Li3BiS4 (space group I-42m) was studied in r²SCANh, where its total magnetic moment per atom equals 0.00 Bohr magnetons per atom.